Computed values

Calculations on Pb on Si's site in amorphous Si3N4 (mean over sites) with HSE06 (remark: this method missed its lab check in oxides; a learned potential made the glass; only 3 of 6 sites gave a value) yield a vertical charge transition level above the VBM, charge 0 to -1 of 3.03 eV, an E_CBM − ε_vert(0→-1) of 1.32 eV, a vertical charge transition level above the VBM, charge -1 to 0 of 0.78 eV, an E_CBM − ε_vert(-1→0) of 3.57 eV, a vertical charge transition level above the VBM, charge -2 to -1 of 1.16 eV and an E_CBM − ε_vert(-2→-1) of 3.19 eV.
Calculations on a substitutional rhodium impurity at the magnesium site in a-Al–Mg–O (28.6 at.% Al, 14.3 at.% Mg and 57.1 at.% O) (site average) with HSE06 (remark: this method missed its lab check; a learned potential made the glass) yield a vertical charge transition level above the VBM, charge -1 to 0 of 2.04 eV and an E_CBM − ε_vert(-1→0) of 3.13 eV.
Calculations on Nb on Hf's site in amorphous HfSiO4 (mean over sites) with HSE06 (remark: this method missed its lab check; a learned potential made the glass; often inside a band) yield a vertical charge transition level above the VBM, charge 0 to -1 of 6.00 eV and an E_CBM − ε_vert(0→-1) of -0.06 eV.
With HSE06, we obtain for a substitutional europium impurity at the strontium site in a-Sr–Ti–O (20 at.% Sr, 20 at.% Ti and 60 at.% O) (site average) (remark: this method missed its lab check; a learned potential made the glass) a vertical charge transition level above the VBM, charge +1 to 0 of 3.99 eV, an E_CBM − ε_vert(+1→0) of 0.81 eV, a vertical charge transition level above the VBM, charge 0 to +1 of 1.51 eV and an E_CBM − ε_vert(0→+1) of 3.29 eV.
Calculations on S on O's site in amorphous Hf2Si2O5N2 (mean over sites) with HSE06 (remark: this method missed its lab check in oxides; a learned potential made the glass; only 1 of 6 sites gave a value) yield a vertical charge transition level above the VBM, charge +2 to +1 of 3.61 eV, an E_CBM − ε_vert(+2→+1) of 0.56 eV, a vertical charge transition level above the VBM, charge +1 to +2 of -0.16 eV, an E_CBM − ε_vert(+1→+2) of 4.46 eV, a vertical charge transition level above the VBM, charge 0 to +1 of 0.37 eV and an E_CBM − ε_vert(0→+1) of 3.94 eV.
Calculations on interstitial carbon in a-Hf–O (33.3 at.% Hf and 66.7 at.% O) (site average) with HSE06 (remark: this method missed its lab check; a learned potential made the glass) yield a vertical charge transition level above the VBM, charge +1 to 0 of 5.00 eV, an E_CBM − ε_vert(+1→0) of 0.62 eV, a vertical charge transition level above the VBM, charge 0 to +1 of 1.78 eV, an E_CBM − ε_vert(0→+1) of 3.84 eV, a vertical charge transition level above the VBM, charge 0 to -1 of 5.04 eV and an E_CBM − ε_vert(0→-1) of 0.64 eV.
With HSE06, we obtain for a substitutional osmium impurity at the tantalum site in a-Ta–O (28.6 at.% Ta and 71.4 at.% O) (site average) (remark: this method missed its lab check; a learned potential made the glass) a vertical charge transition level above the VBM, charge -3 to -2 of 3.61 eV and an E_CBM − ε_vert(-3→-2) of 1.28 eV.
With HSE06, we obtain for a substitutional aluminum impurity at the yttrium site in a-Y–O (40 at.% Y and 60 at.% O) (site average) (remark: this method missed its lab check; a learned potential made the glass; only 2 of 6 sites gave a value) a vertical charge transition level above the VBM, charge +1 to 0 of 2.52 eV and an E_CBM − ε_vert(+1→0) of 2.79 eV.
Calculations on N on O's site in amorphous InGaZnO4 (mean over sites) with HSE06 (remark: this method missed its lab check; a learned potential made the glass; often inside a band) yield a vertical charge transition level above the VBM, charge 0 to -1 of 2.97 eV and an E_CBM − ε_vert(0→-1) of -0.33 eV.
With HSE06, we obtain for a substitutional aluminum impurity at the lanthanum site in a-La–O (40 at.% La and 60 at.% O) (site average) (remark: this method missed its lab check; a learned potential made the glass; only 3 of 6 sites gave a value) a vertical charge transition level above the VBM, charge +1 to 0 of 2.29 eV and an E_CBM − ε_vert(+1→0) of 2.48 eV.
With HSE06, we obtain for interstitial Cu in amorphous La2Hf2O7 (mean over sites) (remark: this method missed its lab check; a learned potential made the glass) a vertical charge transition level above the VBM, charge +3 to +2 of 1.84 eV, an E_CBM − ε_vert(+3→+2) of 3.50 eV, a vertical charge transition level above the VBM, charge +2 to +1 of 3.56 eV, an E_CBM − ε_vert(+2→+1) of 1.77 eV, a vertical charge transition level above the VBM, charge +1 to +2 of 0.17 eV and an E_CBM − ε_vert(+1→+2) of 5.16 eV.
With HSE06, we obtain for Ti on Zr's site in amorphous ZrO2 (mean over sites) (remark: this method missed its lab check; a learned potential made the glass) a vertical charge transition level above the VBM, charge +1 to 0 of 2.58 eV, an E_CBM − ε_vert(+1→0) of 2.70 eV, a vertical charge transition level above the VBM, charge 0 to -1 of 4.91 eV, an E_CBM − ε_vert(0→-1) of 0.30 eV, a vertical charge transition level above the VBM, charge -1 to 0 of 2.37 eV and an E_CBM − ε_vert(-1→0) of 2.84 eV.
Calculations on Ge on Zn's site in amorphous ZnSnO3 (mean over sites) with HSE06 (remark: this method missed its lab check; a learned potential made the glass; only 2 of 6 sites gave a value) yield a vertical charge transition level above the VBM, charge 0 to +1 of 0.29 eV and an E_CBM − ε_vert(0→+1) of 2.16 eV.